* ScTi₂VB₈ (Fmmm, orthorhombic): DFT-r2SCAN atomic volume 8.6 Å3/atom
* Ca₂ZrVO₆ (C2/m, monoclinic): r²SCAN+U stiffness coefficient c44 85.1 GPa, stiffness coefficient c55 110 GPa, stiffness coefficient c66 66.7 GPa, stiffness coefficient c15 19.8 GPa, stiffness coefficient c25 -18.3 GPa, stiffness coefficient c35 -19.4 GPa
* HgIn₄Te₃ (C2/m, monoclinic): DFT-HSE06 calculated electronic band gap 0.00 eV
* InVTe₃ (P2₁/m, monoclinic): r²SCAN+SOC V orbital magnetic moment (spin quantization axis along [0.18 0 1]) -0.017 μB, V orbital moment for magnetization along the b axis -0.039 μB